Calculated properties

Sr2GaTaO6 (I4/m, no. 87)
functional: r2SCAN
mass per unit volume: 7.07 g/cm3
energy relative to competing phases: -35 meV per atom
atomization energy per atom: 6.19 eV/atom

CsHf3Te3 (P63/m)
functional: r²SCAN+rVV10
mass per unit volume: 7.51 g/cm3
energy relative to competing phases: 176 meV per atom
atomization energy per atom: 4.79 eV/atom
density of states at the Fermi level: 0.34 per eV per atom

Lu2NiO4 (P21/c)
functional: r²SCAN+U
mass per unit volume: 9.55 g/cm3
energy relative to competing phases: 117 meV per atom

Sc5HfTi2N8 (C2/m, no. 12)
functional: r2SCAN
mass per unit volume: 5.84 g/cm3
energy relative to competing phases: 25 meV per atom
atomization energy per atom: 6.74 eV/atom
density of states at the Fermi level: 0.25 per eV per atom